Calculations on tetragonal Co<sub>8</sub>Zn [I4/mmm] with DFT (r2SCAN) yield a ħω_p (intraband, unscreened) of 6.29 eV, a smallest principal Drude plasma energy ħω_p of 6.12 eV, a lowest-energy plasmon of 12.18 eV, a −ε′/ε″ (633 nm) of 0.58, a percentage of solar radiation absorbed by an opaque slab of 29 % and a visible light transmittance of a 10 nm film of 23 %. With r2SCAN shifted to the HSE06 gap, we obtain for rhombohedral SrPdF<sub>6</sub> [R-3] a n<sub>⊥c</sub> (λ = 589 nm) of 1.76 and a c-axis refractive index at 589 nm of 1.86. With DFT (r2SCAN), we obtain for rhombohedral Sr<sub>3</sub>TcN<sub>3</sub> [R-3] a partial DOS of Sr 4d states at E<sub>F</sub> per eV and Sr atom of 0.15, a partial DOS of Tc 4d states at E<sub>F</sub> per eV and Tc atom of 0.28 and a partial DOS of N 2p states at E<sub>F</sub> per eV and N atom of 0.054. Calculations on trigonal SrBi<sub>2</sub>O<sub>6</sub> [P-31m] with PBEsol+D3(BJ) yield a theoretical energy gap of 1.25 eV. Experimentally, it has an optical gap of 2.0 eV (diffuse reflectance).